Compound	Symmetry	Theory	Result
La2O2(CO3) (lanthanum dioxycarbonate)	Imm2, no. 44	r²SCAN	volume of the conventional unit cell (Z = 2) 235.7 Å³; volume per atom 14.73 Å³
HgGaAlTeS2Se	P1, no. 1	SevenNet-l3i5+D3(BJ) (machine-learned potential)	volume of the conventional unit cell (Z = 1) 178.7 Å³
thallium cadmium chloride Tl3Cd2Cl7	Pbam, no. 55	r2SCAN+rVV10	volume of the conventional unit cell 668.2 Å³; number of formula units Z 2; volume per atom 27.84 Å³
strontium uranium fluoride Sr2UF8	I4/mmm, no. 139	r2SCAN+U	volume of the conventional unit cell (Z = 2) 381.5 Å³
CsMgMnF6	Imma	PBE+U	volume of the conventional unit cell 580.0 Å³; number of formula units Z 4
potassium indium silicide KInSi	P-6m2, no. 187	PBEsol	volume of the conventional unit cell (Z = 1) 92.26 Å³; volume per atom 30.75 Å³
Ge2WO7	P-1	r2SCAN+rVV10	volume of the conventional unit cell (80 atoms) 886.4 Å³
cesium manganese hydride Cs3MnH5	I4/mcm, no. 140	r²SCAN	volume of the conventional unit cell (Z = 4) 872.3 Å³
rubidium silver iodide Rb6AgI5	C2/m, no. 12	r2SCAN+rVV10	volume of the conventional unit cell 1159 Å³; number of formula units Z 2; volume per atom 48.29 Å³
CaZnI	P-3m1	r2SCAN+rVV10	volume of the conventional unit cell 184.0 Å³; number of atoms in the cell 6
GaO (gallium(II) oxide)	Immm, no. 71	PBEsol	volume of the conventional unit cell 107.6 Å³; number of formula units Z 4
K2SnBrI3	I4mm	HSE06	volume of the conventional unit cell (Z = 2) 671.4 Å³